P2TeSe6 (R3) / r2SCAN + spin-orbit coupling (remark: The undoped crystal's own electrons and holes change the coefficient by 10 μV/K or more up to 10¹⁸ per cm³ at 900 K, and the second set's often at heavier doping and lower temperature too. Those values hang on the gap, and on giving electrons and holes the same relaxation time. r2SCAN usually makes a gap too narrow. HSE06 gives these bands a gap of 1.58 eV) / undoped Seebeck coefficient at 900 K in the density-of-states scattering model 179 μV K⁻¹
Ba4Sn2O (P21/m, no. 11) / r2SCAN + spin-orbit coupling (remark: The undoped crystal's own electrons and holes change the coefficient by 10 μV/K or more up to 10²⁰ per cm³ at 300 K, up to 10²⁰ at 600 K and up to 10²⁰ at 900 K, and the second set's often at heavier doping and lower temperature too. Those values, of which some even have their sign reversed, hang on the overlap, and on giving electrons and holes the same relaxation time. r2SCAN can close a real gap. HSE06 gives these bands no gap) / undoped Seebeck coefficient at room temperature in the density-of-states scattering model 29 μV K⁻¹ / undoped Seebeck coefficient at 600 K in the density-of-states scattering model 48 μV K⁻¹ / undoped Seebeck coefficient at 900 K in the density-of-states scattering model 43 μV K⁻¹